Calculated properties

formula	symmetry	system	method	maximum distance from K to its first-shell neighbors [Å]	avg. transverse strain εT [%]
ordered Rb0.5K0.5O	C2/c	+0.75% uniaxial strain parallel to [001]	HSE06	2.886	-0.237